First-principles data

## AuV (P4/mmm)
WC results
net magnetization: 0.00 Bohr magnetons per atom

## Hf7Co2Sn2 (Imm2)
r2SCAN results
net magnetization: 0.00 Bohr magnetons per atom

## BeHgS2 (I-42d)
HSE06 results
net magnetization: 0.00 Bohr magnetons per atom

## AgCo2Y2 (P4/mbm)
r2SCAN results
net magnetization: 0.38 Bohr magnetons per atom